| Formula | Space group | Functional | Total magnetic moment [μB/formula unit] |
|---|---|---|---|
| AlCo4Mn3 | #139 | r2SCAN | 12.02 |
| spinel Rh2CuS4 | #227 | r2SCAN | 0.00 |